compound & space group & system & theory & reflectance at 633 nm [%] & plasmonic quality −ε1/ε2 at 633 nm & lightness L* & redness a* & yellowness b* & chroma C* \\
\hline
YB5C & P4mm & wavelength: 633, thickness: 10 & PBEsol & 47 & 0.49 & 70 & 5 & 12 & 13 \\